Calculated properties

crystal	symmetry	method	site magnetic moment (max.) [μ_B]	saturation magnetization [T]	E(lowest non-FM order) − E(FM) [meV per magnetic atom]
Cr2SeS2	Immm, #71	r2SCAN+rVV10	2.73	0.00	-22
MnMgCs2F6	P4/mmm, #123	r2SCAN+U	4.29	0.00	-7